Calculated properties

Mg₄SSe₃ (space group Cm, #8) / LDA / unit cell volume 400.1 Å³ / number of formula units Z 2
C₁₈H₁₂AgS₁₂ (space group P1̄, #2) / rVV10 / unit cell volume 553.6 Å³ / number of atoms in the cell 43 / volume per atom 12.87 Å³
GdH3O3 (space group P63/m) / MACE-MPA-0 (machine-learned potential) / unit cell volume (14 atoms) 128.9 Å³ / volume per atom 9.207 Å³
OTi (space group P6₃/mmc, #194) / PET-MAD-S 1.6 (machine-learned potential) / unit cell volume (Z = 2) 38.15 Å³
O₃Rb₂Te (space group P3̄, #147) / r2SCAN / unit cell volume (Z = 2) 275.3 Å³ / volume per atom 22.94 Å³
HfWN2 (space group Cm) / AM05 / unit cell volume (24 atoms) 255.8 Å³
GaNbO₂Se₂ (space group Cmmm, #65) / PBEsol / unit cell volume (Z = 2) 195.0 Å³
O₁₂Re₃U (space group Im3̄m, #229) / MACE-MPA-0 (machine-learned potential) / unit cell volume 475.1 Å³ / number of formula units Z 2
GeHf₃ (space group Pm3̄m, #221) / r2SCAN+rVV10 / unit cell volume 77.85 Å³ / number of formula units Z 1
SC16 AsGa (space group Pa3̄, #205) / optPBE-vdW / unit cell volume (16 atoms) 357.0 Å³
Bi₈CoRh₃ (space group P1, #1) / r2SCAN+rVV10 / unit cell volume (Z = 1) 287.2 Å³ / volume per atom 23.93 Å³
AgNb₈Rh₂₃ (space group P4/mmm, #123) / r2SCAN / unit cell volume 465.6 Å³ / number of formula units Z 1 / volume per atom 14.55 Å³
GaAlSeS (space group P3m1) / r2SCAN+D3(BJ) / unit cell volume (4 atoms) 92.68 Å³
AlGaN2 (space group P3m1) / r2SCAN / unit cell volume 43.58 Å³ / number of atoms in the cell 4
Co2O (space group Pnnm) / HSE06 / unit cell volume (Z = 2) 65.66 Å³
Bi₂I₄O₁₃ (space group P2₁2₁2₁, #19) / PBE0 / unit cell volume (76 atoms) 1230 Å³